Formula & Symmetry & Method & max. principal optical refractive index extrapolated to zero photon energy & Single-oscillator energy E0 [eV] \\
\hline
rhombohedral LaAlO3 & R-3c & r2SCAN with the gap of HSE06, with independent particles & 2.02 & 10.7 \\